Computed values

1. A15 Mo3Al: DFT-LDA unit cell volume 116.9 Å³, number of atoms in the cell 8
2. MnFe2Se4 [I-42m, No. 121]: r2SCAN meta-GGA unit cell volume (14 atoms) 338.9 Å³
3. VMoRh2 [P4/mmm, No. 123]: r2SCAN meta-GGA unit cell volume 55.80 Å³, number of formula units Z 1
4. Nb3Mo4Cu [I4/mmm, No. 139]: r2SCAN meta-GGA unit cell volume (16 atoms) 257.4 Å³
5. HfZrO4 [P21]: MACE-MPA-0 (machine-learned potential) unit cell volume 144.4 Å³, number of atoms in the cell 12
6. BaSrCaWO6 [Cm, No. 8]: DFT (PBEsol) unit cell volume 282.7 Å³, number of formula units Z 2
7. WMnFeAl [F-43m, No. 216]: HSE06 hybrid DFT unit cell volume (16 atoms) 194.4 Å³
8. ZrNiIr [Imma]: r2SCAN meta-GGA unit cell volume (Z = 4) 182.8 Å³
9. ordered Al0.75Ga0.25N [Cm, No. 8]: r2SCAN meta-GGA unit cell volume (16 atoms) 170.4 Å³
10. MnSe [R-3m]: DFT (PBEsol) unit cell volume (hexagonal axes, 6 atoms) 111.5 Å³
11. Cs2SrI4 [I4/mmm, No. 139]: r2SCAN meta-GGA unit cell volume (14 atoms) 790.2 Å³
12. half-Heusler NbFeSb: WC unit cell volume (12 atoms) 207.4 Å³
13. TlBiS2 [R-3m, No. 166]: HSE06 hybrid DFT unit cell volume (hexagonal axes) 328.0 Å³, number of formula units Z 3
14. NbNi6Sb [Pmm2, No. 25]: r2SCAN meta-GGA unit cell volume (Z = 1) 98.08 Å³
15. NiPd2Cu3P6 [R-3, No. 148]: PET-OMat-S (machine-learned potential) unit cell volume (hexagonal axes) 526.7 Å³, number of formula units Z 3, volume per atom 14.63 Å³
16. ordered Mg0.5Zn0.5O [P4/mmm, No. 123]: rigid-ion Morse (force field) unit cell volume (4 atoms) 37.16 Å³